DFT results

| crystal | space group | theory | result |
|---|---|---|---|
| ordered Hf$_{0.5}$Ti$_{0.5}$B$_2$ | Immm, #71 | MACE-MPA-0 (machine-learned potential) | volume of the unit cell (12 atoms) 112.0 Å³ |
| SnGeS2Se2 | Cm | rev-vdW-DF2 | volume of the conventional unit cell 275.9 Å³; number of atoms in the cell 12 |
| Hg$_2$Mg$_4$Se$_3$Te$_3$ | P3m1, #156 | r²SCAN+D3(BJ) | unit cell volume (Z = 1) 361.8 Å³; volume per atom 30.15 Å³ |
| Tl$_2$WO$_6$ | Pbca, #61 | DFT-r2SCAN | conventional cell volume (72 atoms) 954.7 Å³ |
| YScAl$_4$ | F-43m, #216 | DFT-r2SCAN | cell volume (Z = 4) 458.6 Å³; volume per atom 19.11 Å³ |
| ordered PbSnSe$_{0.5}$Te$_{1.5}$ | R3m, #160 | DFT-PBEsol | volume of the unit cell (hexagonal axes) 742.9 Å³; number of atoms in the cell 24 |
| InTi$_8$Nb$_8$Sb$_7$O$_{48}$ | P1, #1 | r²SCANh | volume of the unit cell (Z = 1) 876.2 Å³ |
| Rb$_2$NpSnSe$_4$ | P2/m, #10 | r²SCAN+rVV10 | volume of the unit cell (Z = 1) 251.5 Å³ |
| Ti$_3$VAl$_2$C$_2$ | P3m1, #156 | OFR2 | cell volume (8 atoms) 105.3 Å³ |
| SnPt2S4Se2 | P3m1 | r²SCAN+rVV10 | cell volume V (Z = 1) 189.4 Å³ |
| ZrNbCN | R3m | DFT-PBEsol | unit cell volume (hexagonal axes) 137.7 Å³; number of atoms in the cell 12 |
| Al$_3$B$_5$C | Amm2, #38 | SevenNet-0 (machine-learned potential) | unit cell volume (Z = 2) 164.5 Å³ |
| Tb$_2$Gd$_3$Hg$_3$ | P6$_3$/mcm, #193 | PBE+U | volume of the unit cell (16 atoms) 464.6 Å³ |
| MgSc$_2$SiN$_4$ | I-42m, #121 | SevenNet-0 (machine-learned potential) | unit cell volume 206.1 Å³; number of atoms in the cell 16; volume per atom 12.88 Å³ |
| Ti$_5$Mo$_3$ | P4/mmm, #123 | r²SCAN-L | unit cell volume (Z = 1) 130.9 Å³ |
| HfMoSi | P3m1, #156 | DFT (LDA) | unit cell volume 50.77 Å³; number of formula units Z 1; volume per atom 16.92 Å³ |
| Ga4PAs3 | Amm2 | WC | cell volume V 358.1 Å³; number of atoms in the cell 16 |
| Ca6SnO8 | Cmmm | DFT-HSE06 | volume of the conventional unit cell (30 atoms) 425.7 Å³ |
| ordered Sn$_{0.5}$Si$_{0.5}$O$_2$ | C2, #5 | DFT-PBEsol | cell volume (24 atoms) 429.8 Å³ |
| RbCoO2 | P-1 | r²SCAN+U | conventional cell volume 410.6 Å³; number of atoms in the cell 24 |
| vanadium pentoxide | C2/m, #12 | r²SCAN+rVV10 | unit cell volume (14 atoms) 172.8 Å³ |
| Heusler MnCo$_2$Ti | - | DFT-PBEsol | unit cell volume 190.4 Å³; number of atoms in the cell 16; volume per atom 11.90 Å³ |
| Cs$_2$TlCu$_2$Cl$_6$ | C2/m, #12 | r²SCAN+U+rVV10 | unit-cell volume 648.3 Å³; number of formula units Z 2 |
| Hf4ZnSnN2 | P-6m2 | vdW-DF3-opt2 | unit cell volume 127.6 Å³; number of atoms in the cell 8 |